Formula  Space group  Theory  Remark  Result
silicon ditelluride (SiTe2)  #122  HSE06 + spin-orbit coupling  -  undoped conductivity over relaxation time (900 K) 0.0011 ×10¹⁸ per Ω m s
BaSn2S3  #11  HSE06 + spin-orbit coupling  -  undoped conductivity over relaxation time (900 K) 6.5e-05 ×10¹⁸ per Ω m s
Ag2GeS3  #36  HSE06 + spin-orbit coupling  -  undoped conductivity over relaxation time (900 K) 0.00026 ×10¹⁸ per Ω m s
ZnGaAlTe3Se  #1  r2SCAN + spin-orbit coupling  -  undoped conductivity over relaxation time (best conducting, 900 K) 0.00053 ×10¹⁸ per Ω m s; undoped conductivity over relaxation time (second, 900 K) 0.00048 ×10¹⁸ per Ω m s; undoped conductivity over relaxation time (third, 900 K) 0.00026 ×10¹⁸ per Ω m s
BiRhTeO6  #163  r2SCAN + spin-orbit coupling  The undoped crystal's own electrons and holes change the coefficient by 10 μV/K or more up to 10¹⁸ per cm³ at 900 K, and the second set's often at heavier doping and lower temperature too. Those values hang on the gap, and on giving electrons and holes the same relaxation time. r2SCAN usually makes a gap too narrow. HSE06 gives these bands a gap of 2.36 eV  undoped conductivity over relaxation time (600 K) 0.00011 ×10¹⁸ per Ω m s; undoped conductivity over relaxation time (900 K) 0.0092 ×10¹⁸ per Ω m s
AgCu2PSe4  #121  r2SCAN + spin-orbit coupling  The undoped crystal's own electrons and holes change the coefficient by 10 μV/K or more up to 10¹⁸ per cm³ at 600 K and up to 10¹⁹ at 900 K, and the second set's often at heavier doping and lower temperature too. Those values, of which some even have their sign reversed, hang on the gap, and on giving electrons and holes the same relaxation time. r2SCAN usually makes a gap too narrow. HSE06 gives these bands a gap of 1.22 eV  undoped conductivity over relaxation time (300 K) 5.5e-05 ×10¹⁸ per Ω m s; undoped conductivity over relaxation time (600 K) 0.027 ×10¹⁸ per Ω m s; undoped conductivity over relaxation time (900 K) 0.27 ×10¹⁸ per Ω m s
titanium disulfide (TiS2)  #166  HSE06 + spin-orbit coupling  -  undoped conductivity over relaxation time (300 K) 3.1e-05 ×10¹⁸ per Ω m s; undoped conductivity over relaxation time (600 K) 0.035 ×10¹⁸ per Ω m s; undoped conductivity over relaxation time (900 K) 0.47 ×10¹⁸ per Ω m s
LaP2  Cc  r2SCAN + spin-orbit coupling  The undoped crystal's own electrons and holes change the coefficient by 10 μV/K or more up to 10¹⁸ per cm³ at 600 K and up to 10¹⁹ at 900 K, and the second set's often at heavier doping and lower temperature too. Those values, of which some even have their sign reversed, hang on the gap, and on giving electrons and holes the same relaxation time. r2SCAN usually makes a gap too narrow. HSE06 gives these bands a gap of 1.02 eV  undoped conductivity over relaxation time (best conducting, 600 K) 0.0038 ×10¹⁸ per Ω m s; undoped conductivity over relaxation time (best conducting, 900 K) 0.077 ×10¹⁸ per Ω m s; undoped conductivity over relaxation time (second, 600 K) 0.0033 ×10¹⁸ per Ω m s; undoped conductivity over relaxation time (second, 900 K) 0.069 ×10¹⁸ per Ω m s; undoped conductivity over relaxation time (third, 600 K) 0.0021 ×10¹⁸ per Ω m s; undoped conductivity over relaxation time (third, 900 K) 0.043 ×10¹⁸ per Ω m s
BiSiSe3  #148  HSE06 + spin-orbit coupling  -  undoped conductivity over relaxation time (a, 600 K) 0.0027 ×10¹⁸ per Ω m s; undoped conductivity over relaxation time (a, 900 K) 0.052 ×10¹⁸ per Ω m s; undoped conductivity over relaxation time (c, 600 K) 0.0018 ×10¹⁸ per Ω m s; undoped conductivity over relaxation time (c, 900 K) 0.033 ×10¹⁸ per Ω m s
Li2IrIn  #216  HSE06 + spin-orbit coupling  -  undoped conductivity over relaxation time (300 K) 780 ×10¹⁸ per Ω m s; undoped conductivity over relaxation time (600 K) 780 ×10¹⁸ per Ω m s; undoped conductivity over relaxation time (900 K) 770 ×10¹⁸ per Ω m s
Ba4RhSbO8  Cmmm  r2SCAN + spin-orbit coupling  The undoped crystal's own electrons and holes change the coefficient by 10 μV/K or more up to 10¹⁹ per cm³ at 600 K and up to 10²⁰ at 900 K, and the second set's often at heavier doping and lower temperature too. Those values, of which some even have their sign reversed, hang on the gap, and on giving electrons and holes the same relaxation time. r2SCAN usually makes a gap too narrow. HSE06 gives these bands a gap of 1.84 eV  undoped conductivity over relaxation time (300 K) 0.00032 ×10¹⁸ per Ω m s; undoped conductivity over relaxation time (600 K) 0.10 ×10¹⁸ per Ω m s; undoped conductivity over relaxation time (900 K) 0.89 ×10¹⁸ per Ω m s
AgZnInSe3  #8  r2SCAN + spin-orbit coupling  The undoped crystal's own electrons and holes change the coefficient by 10 μV/K or more up to 10¹⁹ per cm³ at 600 K and up to 10¹⁹ at 900 K, and the second set's often at heavier doping and lower temperature too. Those values, of which some even have their sign reversed, hang on the gap, and on giving electrons and holes the same relaxation time. r2SCAN usually makes a gap too narrow. HSE06 gives these bands a gap of 0.93 eV  undoped conductivity over relaxation time (300 K) 0.0010 ×10¹⁸ per Ω m s; undoped conductivity over relaxation time (600 K) 0.11 ×10¹⁸ per Ω m s; undoped conductivity over relaxation time (900 K) 0.64 ×10¹⁸ per Ω m s